| crystal | space group | functional | result |
|---|---|---|---|
| ScW2Al4 | I4/mmm | MS1 | cell volume V (Z = 2) 231.2 Å³ |
| Mg3Pd2In2 | R-3m | DFT (r2SCAN) | cell volume V (hexagonal axes, 21 atoms) 402.8 Å³; volume per atom 19.18 Å³ |
| AuInGe | F-43m | DFT-LDA | cell volume V (Z = 4) 253.3 Å³ |
| Bi4IrO9 | R3 | DFT (r2SCAN) | cell volume V (hexagonal axes) 589.3 Å³; number of formula units Z 3 |